{"compound": "La2RhSn2", "space_group": "C2/m, No. 12", "method": "r2SCAN", "volume of the unit cell (Z = 4) [Å³]": 566.2}
{"compound": "klockmannite CuSe", "space_group": "P63/mmc", "method": "PET-MAD-S 1.6 (machine-learned potential)", "volume of the unit cell [Å³]": 239.2, "number of atoms in the cell": 12, "volume per atom [Å³]": 19.93}
{"compound": "TlMg3In5Te12", "space_group": "C2, No. 5", "method": "r²SCAN+rVV10", "volume of the unit cell [Å³]": 1481, "number of atoms in the cell": 42, "volume per atom [Å³]": 35.27}
{"compound": "HfTaPdSb3", "space_group": "I212121", "method": "PBEsol", "volume of the unit cell (Z = 4) [Å³]": 496.1, "volume per atom [Å³]": 20.67}